r²SCAN+rVV10 with HSE06 band edges predicts that SrTe(100) (Fm-3m) on top of SrSi<sub>6</sub>N<sub>8</sub>(100) (Imm2) has a valence offset (film less substrate) of 1.51 eV and a conduction offset (film less substrate) of -0.733 eV.
DFT-r2SCAN predicts that Ba<sub>2</sub>SrZn<sub>6</sub> (space group P6/mmm, #191) has an elastic constant (C11) of 57.8 GPa, an elastic constant (C12) of 29.8 GPa, an elastic constant (C13) of 24.7 GPa, an elastic constant (C33) of 38.8 GPa and an elastic constant (C44) of 10.4 GPa.
r²SCAN+rVV10 gives Sr<sub>3</sub>Ga<sub>2</sub>O<sub>6</sub> (space group I4/mmm, #139) a shear modulus of 63 GPa and a Young's modulus of 163 GPa.
r²SCAN with HSE06 band edges gives an Ag antisite on the Mg site in AgMg<sub>2</sub>GaS<sub>4</sub> (space group I-42m, #121) (in the growth environment that most promotes this defect) a formation energy with Fermi level in mid gap of 0.21 eV.